Task: estimate the r²SCAN+U result for NiO6P2 [C2/c] (at a temperature of 600 K).
Answer: cubic forces at classical thermal displacements percent of harmonic 18, four phonon percent of heat carrying phonons scattering 32 and tunnelling percent of conductivity 43

Q: What does DFT (r2SCAN) give for InPd2SbZr2 [I-42d] (at a temperature of 300 K)?
A: The cubic forces at classical thermal displacements percent of harmonic is 14, the four phonon percent of heat carrying phonons scattering is 5 and the tunnelling percent of conductivity is 3.

Q: What does DFT (r2SCAN) give for Ga2MgN4Si [I-42m] (at a temperature of 300 K)?
A: The cubic forces at classical thermal displacements percent of harmonic is 13, the four phonon percent of heat carrying phonons scattering is 2 and the tunnelling percent of conductivity is 0.00.

Task: estimate the DFT (r2SCAN) result for AgC4O12Zn3 [C2] (at a temperature of 600 K).
Answer: cubic forces at classical thermal displacements percent of harmonic 19, four phonon percent of heat carrying phonons scattering 21 and tunnelling percent of conductivity 44

Task: estimate the DFT (r2SCAN) result for ilmenite-type MgGeO3 [R-3] (at 600 K).
Answer: cubic forces at classical thermal displacements percent of harmonic 17, four phonon percent of heat carrying phonons scattering 6 and tunnelling percent of conductivity 9

Q: What does r²SCAN+rVV10 give for AgBaN [C2/m] (at a temperature of 300 K)?
A: The cubic forces at classical thermal displacements percent of harmonic is 29, the four phonon percent of heat carrying phonons scattering is 17 and the tunnelling percent of conductivity is 8.

Q: What does r²SCAN+U give for Bi2F12Mn [P1] (at a temperature of 300 K)?
A: The cubic forces at classical thermal displacements percent of harmonic is 18, the four phonon percent of heat carrying phonons scattering is 24 and the tunnelling percent of conductivity is 43.

Q: What does r²SCAN+U give for rhombohedral B7ClFe3O13 (at a temperature of 300 K)?
A: The cubic forces at classical thermal displacements percent of harmonic is 10, the four phonon percent of heat carrying phonons scattering is 5 and the tunnelling percent of conductivity is 6.

Q: What does r²SCAN+U give for clinopyroxene CaCoO6Si2 (at a temperature of 600 K)?
A: The cubic forces at classical thermal displacements percent of harmonic is 20, the four phonon percent of heat carrying phonons scattering is 14 and the tunnelling percent of conductivity is 22.

Task: estimate the DFT (r2SCAN) result for Mg5S4Se [I4/mmm] (at a temperature of 600 K).
Answer: cubic forces at classical thermal displacements percent of harmonic 26, four phonon percent of heat carrying phonons scattering 20 and tunnelling percent of conductivity 15

Q: What does r²SCAN+U give for NiWO4 [C2/m] (at 300 K)?
A: The cubic forces at classical thermal displacements percent of harmonic is 14, the four phonon percent of heat carrying phonons scattering is 5 and the tunnelling percent of conductivity is 6.

Task: estimate the r²SCAN+U result for FeRuO4 [I41md] (at 600 K).
Answer: cubic forces at classical thermal displacements percent of harmonic 21, four phonon percent of heat carrying phonons scattering 8 and tunnelling percent of conductivity 10

Task: estimate the r²SCAN+rVV10 result for Al2GaTe3 [C2/m] (at a temperature of 600 K).
Answer: cubic forces at classical thermal displacements percent of harmonic 25, four phonon percent of heat carrying phonons scattering 17 and tunnelling percent of conductivity 3

Task: estimate the r²SCAN+rVV10 result for SbScSe3 [P2_1/m] (at a temperature of 300 K).
Answer: cubic forces at classical thermal displacements percent of harmonic 19, four phonon percent of heat carrying phonons scattering 4 and tunnelling percent of conductivity 3

Q: What does r²SCAN+rVV10 give for 1T-Te2Zr [P-3m1] (at a temperature of 300 K)?
A: The cubic forces at classical thermal displacements percent of harmonic is 19, the four phonon percent of heat carrying phonons scattering is 5 and the tunnelling percent of conductivity is 1.

Q: What does r²SCAN+U give for 3R-AgCrO2 (at a temperature of 300 K)?
A: The cubic forces at classical thermal displacements percent of harmonic is 15, the four phonon percent of heat carrying phonons scattering is 14 and the tunnelling percent of conductivity is 0.00.

Q: What does DFT (r2SCAN) give for Mg5Si2O8F2 [P21/c] (at 300 K)?
A: The cubic forces at classical thermal displacements percent of harmonic is 14, the four phonon percent of heat carrying phonons scattering is 4 and the tunnelling percent of conductivity is 7.

Q: What does DFT (r2SCAN) give for F6Na2Sn [P4_2/mnm] (at a temperature of 300 K)?
A: The cubic forces at classical thermal displacements percent of harmonic is 21, the four phonon percent of heat carrying phonons scattering is 22 and the tunnelling percent of conductivity is 20.

Task: estimate the DFT (r2SCAN) result for HHoO [F-43m] (at a temperature of 300 K).
Answer: cubic forces at classical thermal displacements percent of harmonic 18, four phonon percent of heat carrying phonons scattering 7 and tunnelling percent of conductivity 0.00

Task: estimate the r²SCAN+rVV10 result for As2InK2Li [Cmce] (at a temperature of 300 K).
Answer: cubic forces at classical thermal displacements percent of harmonic 24, four phonon percent of heat carrying phonons scattering 6 and tunnelling percent of conductivity 7

Task: estimate the DFT (r2SCAN) result for Ca6GaN5 [P6_3/mcm] (at a temperature of 300 K).
Answer: cubic forces at classical thermal displacements percent of harmonic 17, four phonon percent of heat carrying phonons scattering 15 and tunnelling percent of conductivity 15

Q: What does DFT (r2SCAN) give for MgO6Y2Zr [P2_1/c] (at a temperature of 600 K)?
A: The cubic forces at classical thermal displacements percent of harmonic is 20, the four phonon percent of heat carrying phonons scattering is 18 and the tunnelling percent of conductivity is 39.

Q: What does DFT (r2SCAN) give for MgAs2O6 [P-31m] (at 600 K)?
A: The cubic forces at classical thermal displacements percent of harmonic is 14, the four phonon percent of heat carrying phonons scattering is 8 and the tunnelling percent of conductivity is 5.

Q: What does r²SCAN+U+rVV10 give for Br3FeK [Pnma] (at a temperature of 300 K)?
A: The cubic forces at classical thermal displacements percent of harmonic is 25, the four phonon percent of heat carrying phonons scattering is 10 and the tunnelling percent of conductivity is 21.